According to DFT-r2SCAN, Ba2InRh2 [C2/c, no. 15] has a density ρ of 7.34 g cm⁻³, an energy relative to competing phases of -17 meV per atom, a cohesive energy (E_coh) of 3.89 eV/atom and a DOS at the Fermi level of 0.49 per eV per atom.
According to r2SCAN+U, NpO6Ti2 [C2/m, no. 12] has a density ρ of 6.37 g cm⁻³ and an energy relative to competing phases of -12 meV per atom.
According to DFT-r2SCAN, Ba2Ga4Hg3Pd [P-4m2, no. 115] has a density ρ of 8.630 g cm⁻³, an avg. NN distance rNN of 2.879 angstrom, a lattice parameter a of 4.737 angstrom, a length of lattice vector c of 10.82 angstrom and a mean distance between the Hg site and its first-shell neighbors of 2.744 angstrom.
At the r2SCAN+U level, ZnNiRuO4 [Imm2] shows a density ρ of 6.42 g cm⁻³, an energy relative to competing phases of 16 meV per atom and a DOS at the Fermi level of 0.08 per eV per atom.
At the DFT-r2SCAN level, AlY [Pm-3m, no. 221] shows a density ρ of 4.12 g cm⁻³, an energy relative to competing phases of 41 meV per atom, a cohesive energy (E_coh) of 4.29 eV/atom and a DOS at the Fermi level of 0.32 per eV per atom. Experiment gives AlY (Cmcm) a density of 3.921 g/cm³ (X-ray density).
According to DFT-r2SCAN, Fe16Si7Zr6 [I4/mmm, no. 139] has a density ρ of 6.88 g cm⁻³, an energy relative to competing phases of 66 meV per atom, a cohesive energy (E_coh) of 5.29 eV/atom and a DOS at the Fermi level of 0.78 per eV per atom.
At the r2SCAN+rVV10 level, amorphous (Ta2O5)0.268(ZrO2)0.379(HfO2)0.314(Y2O3)0.039 (remark: a learned potential made the glass) shows a density ρ of 7.599 g cm⁻³, a Young's modulus of 126.530 GPa, a ⟨CN_cation⟩ of 6.333, an avg. bond length of 2.088 angstrom and an energy of formation ΔEf of -3.416 eV/atom.
At the DFT-r2SCAN level, AgTe2Y [P-421m, no. 113] shows a density ρ of 6.27 g cm⁻³, an energy relative to competing phases of 5 meV per atom and a cohesive energy (E_coh) of 3.98 eV/atom. When it is measured, the density is 6.45 g/cm³ (tetragonal, AgGdTe2 type, X-ray).
According to DFT-r2SCAN, RhTi2 [C2/m, no. 12] has a density ρ of 7.084 g cm⁻³, an avg. NN distance rNN of 2.599 angstrom, a lattice parameter a of 9.911 angstrom, a cell parameter along the b axis of 3.126 angstrom, a length of lattice vector c of 6.235 angstrom and an interaxial angle β in the conventional cell of 105.4 deg. As measured, RhTi2 (phase not stated) has a density of 6.76 g/cm³.
At the DFT-r2SCAN level, N2O3Zr8 [C2/m, no. 12] shows a density ρ of 6.93 g cm⁻³, an energy relative to competing phases of 56 meV per atom, a cohesive energy (E_coh) of 6.82 eV/atom and a DOS at the Fermi level of 0.30 per eV per atom.
At the DFT-r2SCAN level, F8GeIr [C2/c, no. 15] shows a density ρ of 5.52 g cm⁻³, an energy relative to competing phases of 6 meV per atom and a cohesive energy (E_coh) of 3.85 eV/atom.
According to r2SCAN+rVV10, CuGaSi2As4 [I-4] has a density ρ of 4.87 g cm⁻³, an energy relative to competing phases of -13 meV per atom and a cohesive energy (E_coh) of 3.83 eV/atom.
According to rev-vdW-DF2, B3Li2Mg [P63/mmc, no. 194] has a density ρ of 1.77 g cm⁻³, an energy relative to competing phases of 89 meV per atom and a DOS at the Fermi level of 0.13 per eV per atom.
At the DFT-r2SCAN level, Al12Si [Im-3] shows a density ρ of 2.71 g cm⁻³, an energy relative to competing phases of 128 meV per atom, a cohesive energy (E_coh) of 3.55 eV/atom and a DOS at the Fermi level of 0.41 per eV per atom.
At the DFT-HSE06 level, NaLiRaSnTe4 [I-4] shows a density ρ of 5.073 g cm⁻³, an avg. NN distance rNN of 2.925 angstrom, a lattice parameter a of 7.975 angstrom, a length of lattice vector c of 9.109 angstrom and an average nearest-neighbor distance at the 3-coordinate Te site of 2.892 angstrom.
At the r2SCAN+rVV10 level, amorphous As17Sb20S63 (remark: a learned potential made the glass) shows a density ρ of 3.511 g cm⁻³, a Young's modulus of 17.126 GPa, an avg. bond length of 2.382 angstrom and an energy of formation ΔEf of -0.123 eV/atom.
According to DFT-r2SCAN, LiAlBPN4 [I-4] has a density ρ of 3.29 g cm⁻³, an energy relative to competing phases of 136 meV per atom and a cohesive energy (E_coh) of 5.34 eV/atom.
According to DFT-r2SCAN, spinel-type Li2MoO4 has a density ρ of 3.88 g cm⁻³, an energy relative to competing phases of 15 meV per atom and a cohesive energy (E_coh) of 5.19 eV/atom. Experimentally, Li2MoO4 (R-3) has a density of 3.03 g/cm³ (single crystal).
According to DFT-PBEsol, Cd2MnPd3Ti2 [Fmmm, no. 69] (remark: doubtful) has a density ρ of 9.230 g cm⁻³, an avg. NN distance rNN of 2.699 angstrom, a lattice parameter a of 6.357 angstrom, a cell parameter along the b axis of 8.728 angstrom, a length of lattice vector c of 9.011 angstrom and a mean nearest-neighbour (NN) distance of manganese for a coordination number of 12 of 2.864 angstrom.
At the r2SCAN+rVV10 level, InO [I4/mmm, no. 139] shows a density ρ of 6.03 g cm⁻³, an energy relative to competing phases of 21 meV per atom and a cohesive energy (E_coh) of 4.32 eV/atom.
According to HSEsol, Ba6Lu3MgHO9Br4 [Amm2] has a density ρ of 6.55 g cm⁻³ and an energy relative to competing phases of 73 meV per atom.
According to r2SCAN+rVV10, amorphous Si69Zr17Ba14 oxide (remark: a learned potential made the glass) has a density ρ of 3.283 g cm⁻³, a Young's modulus of 60.672 GPa, a ⟨CN_cation⟩ of 4.768, an avg. bond length of 1.992 angstrom and an energy of formation ΔEf of -3.140 eV/atom.
At the DFT-r2SCAN level, Hf5Li2N8Sc2 [P-3m1, no. 164] shows a density ρ of 9.83 g cm⁻³, an energy relative to competing phases of 20 meV per atom, a cohesive energy (E_coh) of 6.62 eV/atom and a DOS at the Fermi level of 0.16 per eV per atom.
According to DFT-r2SCAN, AlHg2N2Ti4 [R3m, no. 160] has a density ρ of 8.28 g cm⁻³, an energy relative to competing phases of 25 meV per atom, a cohesive energy (E_coh) of 4.70 eV/atom and a DOS at the Fermi level of 0.34 per eV per atom.
At the r2SCAN+rVV10 level, amorphous As8Se9S83 (remark: a learned potential made the glass) shows a density ρ of 2.422 g cm⁻³, a Young's modulus of 10.101 GPa, a mean coordination number (MCN) of 2.077, an avg. bond length of 2.136 angstrom and an energy of formation ΔEf of 0.065 eV/atom.
At the r2SCAN+rVV10 level, amorphous Ge11Si23Te66 (remark: a learned potential made the glass) shows a density ρ of 4.646 g cm⁻³, a Young's modulus of 17.713 GPa, a mean coordination number (MCN) of 2.683, an avg. bond length of 2.569 angstrom and an energy of formation ΔEf of 0.033 eV/atom.
At the DFT-r2SCAN level, Ca2O5Tl2 [Cmcm, no. 63] shows a density ρ of 7.50 g cm⁻³ and a cohesive energy (E_coh) of 4.37 eV/atom.
At the DFT-r2SCAN level, Sr3LaZrNb3O12 [C2/c] shows a density ρ of 5.98 g cm⁻³, an energy relative to competing phases of 75 meV per atom, a cohesive energy (E_coh) of 6.60 eV/atom and a DOS at the Fermi level of 0.22 per eV per atom.
At the DFT-r2SCAN level, Rh5Sc [Cmmm, no. 65] shows a density ρ of 10.69 g cm⁻³, an avg. NN distance rNN of 2.683 angstrom and a mean nearest-neighbour (NN) distance of scandium for a coordination number of 12 of 2.763 angstrom.
At the DFT-r2SCAN level, InN2Ti3 [P63/mmc, no. 194] shows a density ρ of 6.26 g cm⁻³, an energy relative to competing phases of 19 meV per atom, a cohesive energy (E_coh) of 5.78 eV/atom and a DOS at the Fermi level of 0.54 per eV per atom.
At the DFT-r2SCAN level, amorphous Fe68Si17B15 (remark: a learned potential made the glass) shows a density ρ of 6.795 g cm⁻³, a mean coordination number (MCN) of 11.92, an avg. bond length of 2.483 angstrom and an energy of formation ΔEf of -0.050 eV/atom.
At the DFT-r2SCAN level, Cu9Ge4Sr [I4/mcm, no. 140] shows a density ρ of 7.87 g cm⁻³, an energy relative to competing phases of -24 meV per atom, a cohesive energy (E_coh) of 3.91 eV/atom and a DOS at the Fermi level of 0.18 per eV per atom.